Simulation summary

V_Si in Na2CaZrSi2O7F2 (#14) (4e site (0.35, 0.62, 0.83)) was studied in r²SCAN with HSE06 band edges (remark: further charges may be stable), where its (+3/+2) charge transition level above the VBM equals 0.69 eV, its (+3/+2) charge transition level below the CBM equals 6.04 eV, its (+2/+1) charge transition level above the VBM equals 1.14 eV, its (+2/+1) charge transition level below the CBM equals 5.59 eV, its (+1/0) charge transition level above the VBM equals 2.17 eV and its (+1/0) charge transition level below the CBM equals 4.56 eV.

Within DD-RSH-CAM, F_S in YPSe3S (#2) is found to have a (+1/0) charge transition level above the VBM of 1.00 eV, a (+1/0) charge transition level below the CBM of 1.59 eV, a (0/-1) charge transition level above the VBM of 1.41 eV and a (0/-1) charge transition level below the CBM of 1.19 eV.

Within PBE0, a nearest-neighbor La_Hf–Y_Hf pair in polar orthorhombic hafnium dioxide (#29) (remark: the host may rearrange around La_Hf–Y_Hf(+1)) is found to have a (+1/0) charge transition level above the VBM of 0.94 eV.

O vacancy in Pb4Zr3TiO12 (P1) (site 1a at 0.5 0.91 0.01) was studied in r²SCAN with HSE06 band edges (remark: further charges may be stable), where its (+2/0) charge transition level above the VBM equals 2.86 eV and its (+2/0) charge transition level below the CBM equals 1.11 eV.

Within HSE, Pd_Si in beta-trisilicon tetranitride (#176) is found to have a (-2/-3) charge transition level above the VBM of 3.95 eV, a (-2/-3) charge transition level below the CBM of 1.81 eV, a (-3/-4) charge transition level above the VBM of 4.60 eV and a (-3/-4) charge transition level below the CBM of 1.17 eV.

Within r²SCAN, B on La's site in amorphous La2O3 (mean over sites) (remark: the same calculation in HSE06 failed its lab check; a learned potential made the glass) is found to have a (+1/0) charge transition level above the VBM of 0.15 eV and a (0/-1) charge transition level above the VBM of 3.23 eV.

Al on Zn's site next to interstitial H in InGaZnO4 (P2/m) (an ordered alloy) was studied in PBE0 (remark: at or just beyond a band edge in HSE06), where its (+2/0) charge transition level above the VBM equals 3.52 eV and its (+2/0) charge transition level below the CBM equals 0.16 eV.

V_Se in CdIn4P4Se (#160) was studied in r²SCAN+rVV10 with HSE06 band edges, where its (+2/0) charge transition level above the VBM equals 0.28 eV and its (+2/0) charge transition level below the CBM equals 0.97 eV.

N_O in sodium ditellurite (Na2Te2O5) (#15) (Wyckoff position 8f (0.15, 0.5, 0.25)) was studied in HSE (remark: further charges may be stable), where its (+3/-1) charge transition level above the VBM equals 1.17 eV and its (+3/-1) charge transition level below the CBM equals 2.92 eV.

V_La in La2Ag2O2TeSe (#99) (crystallographic site 1a located at 0, 0, 0.36) was studied in DD-RSH-CAM (remark: further charges may be stable), where its (+1/-2) charge transition level above the VBM equals 0.14 eV, its (+1/-2) charge transition level below the CBM equals 2.22 eV, its (-2/-3) charge transition level above the VBM equals 0.22 eV and its (-2/-3) charge transition level below the CBM equals 2.14 eV.

Within r²SCAN with HSE06 band edges, O_Se in pyrite-type MgSe2 is found to have a (0/-1) charge transition level above the VBM of 1.14 eV, a (0/-1) charge transition level below the CBM of 1.50 eV, a (-1/-2) charge transition level above the VBM of 1.46 eV and a (-1/-2) charge transition level below the CBM of 1.18 eV.

Within r²SCAN with HSE06 band edges, Be_B in low-pressure magnesium boronitride (remark: further charges may be stable) is found to have a (0/-1) charge transition level above the VBM of 0.80 eV and a (0/-1) charge transition level below the CBM of 1.74 eV.

Within HSE, Os_Mg in a-Al0.2857Mg0.1429O0.5714 (site-averaged) (remark: this method failed its lab check; a learned potential made the glass) is found to have a (0/-1) charge transition level above the VBM of 4.37 eV and a (0/-1) charge transition level below the CBM of 0.81 eV.

Within r²SCAN with HSE06 band edges, Y_i in yttrium orthoscandate (YScO3) (#73) is found to have a (0/-1) charge transition level above the VBM of 5.06 eV, a (0/-1) charge transition level below the CBM of 0.56 eV, a (-1/-2) charge transition level above the VBM of 5.19 eV, a (-1/-2) charge transition level below the CBM of 0.43 eV, a (-2/-3) charge transition level above the VBM of 5.38 eV and a (-2/-3) charge transition level below the CBM of 0.24 eV.

Within r²SCAN, V_Sc in cubic scandium(III) oxide (remark: the host may rearrange around v_Sc(+2); the host may rearrange around v_Sc(+1); a lower state of v_Sc(+2) may be missing) is found to have a (+2/+1) charge transition level above the VBM of 0.02 eV.

Sc on Ba's site in Ba3Sc4O9 (R-3m) (site 6c at 0 0 0.42) was studied in r²SCAN with HSE06 band edges, where its (+1/0) charge transition level above the VBM equals 4.00 eV, its (+1/0) charge transition level below the CBM equals 0.96 eV, its (0/-1) charge transition level above the VBM equals 4.58 eV and its (0/-1) charge transition level below the CBM equals 0.37 eV.